| compound | symmetry | functional | remark | result | observed |
|---|---|---|---|---|---|
| K2CeCuCl8 | P-1, No. 2 | r2SCAN+rVV10 | - | energy above the hull (EAH) 45 meV/atom; E_coh 3.65 eV per atom; mass per unit volume 2.79 g/cm^3 | - |
| RuMo2Se4 | P-1 | DFT (r2SCAN) | - | energy above the hull (EAH) 0.0 meV/atom; E_coh 4.63 eV per atom; mass per unit volume 6.64 g/cm^3 | - |
| Co-åkermanite (Ca2CoSi2O7) | - | r2SCAN+U | - | energy above the hull (EAH) 15 meV/atom; mass per unit volume 3.33 g/cm^3 | - |
| Zr2MoO4(PO4)2 | Pbcn | DFT (r2SCAN) | - | energy above the hull (EAH) 0.0 meV/atom; E_coh 6.26 eV per atom; mass per unit volume 3.29 g/cm^3 | - |
| RbTl2CdF5 | Immm | DFT (r2SCAN) | - | energy above the hull (EAH) 49 meV/atom; E_coh 3.45 eV per atom; mass per unit volume 6.52 g/cm^3; DFT+SOC formation energy -2.251 eV per atom | - |
| Li3LuSb2 | P-3m1 | DFT (r2SCAN) | - | energy above the hull (EAH) 0.0 meV/atom; E_coh 3.27 eV per atom; mass per unit volume 5.89 g/cm^3; DFT+SOC formation energy -0.905 eV per atom | - |
| Ba8Te4Se3S | R-3m | r2SCAN+rVV10 | - | energy above the hull (EAH) 19 meV/atom; E_coh 4.68 eV per atom; mass per unit volume 5.00 g/cm^3; DFT+SOC formation energy -2.239 eV per atom | - |
| Ba3CeNi2O8 | P-3m1, No. 164 | r2SCAN+U | - | energy above the hull (EAH) 113 meV/atom; mass per unit volume 5.72 g/cm^3 | - |
| C34H26F2N10O4Pd | P-1, No. 2 | r2SCAN+rVV10 | - | energy above the hull (EAH) 377 meV/atom; E_coh 5.07 eV per atom; mass per unit volume 1.69 g/cm^3 | - |
| CsNaAgAs | P21/m | r2SCAN+rVV10 | - | energy above the hull (EAH) 33 meV/atom; E_coh 2.48 eV per atom; mass per unit volume 4.46 g/cm^3 | - |
| Ni2MnCl6 | C2/m, No. 12 | r2SCAN+U+rVV10 | - | energy above the hull (EAH) 9 meV/atom; mass per unit volume 3.39 g/cm^3 | - |
| Fe(C3H6O)2(SCN)2 | P-1, No. 2 | r2SCAN+rVV10 | - | energy above the hull (EAH) 219 meV/atom; E_coh 4.53 eV per atom; mass per unit volume 1.61 g/cm^3 | - |
| C9H10ClN3O5Ru | P-1, No. 2 | r2SCAN+rVV10 | - | energy above the hull (EAH) 245 meV/atom; E_coh 4.86 eV per atom; mass per unit volume 2.02 g/cm^3 | - |
| K2Ni3Te4 | Fmmm, No. 69 | r2SCAN+rVV10 | - | energy above the hull (EAH) 51 meV/atom; E_coh 3.45 eV per atom; mass per unit volume 5.24 g/cm^3; DFT+SOC formation energy -0.491 eV per atom | - |
| CsAl3S5 | P2_1/c, No. 14 | r2SCAN+rVV10 | - | energy above the hull (EAH) 0.0 meV/atom; E_coh 4.46 eV per atom; mass per unit volume 2.67 g/cm^3 | - |
| C14H14ClNO2S | P-1, No. 2 | r2SCAN+rVV10 | - | energy above the hull (EAH) 224 meV/atom; E_coh 4.87 eV per atom; mass per unit volume 1.53 g/cm^3 | - |
| Ca8Fe5Al3O20 | P1, No. 1 | r2SCAN+U | - | energy above the hull (EAH) 13 meV/atom; mass per unit volume 3.89 g/cm^3 | - |
| C30H32N6NiO4P2S4 | P-1 | r2SCAN+rVV10 | - | energy above the hull (EAH) 262 meV/atom; E_coh 4.81 eV per atom; mass per unit volume 1.56 g/cm^3 | - |
| Ba2Cd2O2SeS | P3m1, No. 156 | r2SCAN+rVV10 | - | energy above the hull (EAH) 2 meV/atom; E_coh 4.23 eV per atom; mass per unit volume 5.50 g/cm^3 | - |
| BaHAsO4·H2O | Pbca | DFT (r2SCAN) | - | energy above the hull (EAH) 0.0 meV/atom; E_coh 4.35 eV per atom; mass per unit volume 3.93 g/cm^3 | BaHAsO4(H2O) (phase not stated): density = 3.93 g/cm³ (293 K) |
| LaCeO2Te | I4mm | DFT (r2SCAN) | - | energy above the hull (EAH) 1 meV/atom; E_coh 6.43 eV per atom; mass per unit volume 6.61 g/cm^3; DFT+SOC formation energy -3.253 eV per atom | - |
| KRuIrO6 | P312, No. 149 | DFT (r2SCAN) | - | energy above the hull (EAH) 33 meV/atom; E_coh 4.58 eV per atom; mass per unit volume 5.19 g/cm^3; DFT+SOC formation energy -1.112 eV per atom | - |
| C9H9N3O5 | P2_1, No. 4 | r2SCAN+rVV10 | - | energy above the hull (EAH) 440 meV/atom; E_coh 4.77 eV per atom; mass per unit volume 1.68 g/cm^3 | - |
| SmH2Br | R-3m, No. 166 | r2SCAN+rVV10 | 4f levels left out | energy above the hull (EAH) 0.0 meV/atom; mass per unit volume 5.82 g/cm^3 | - |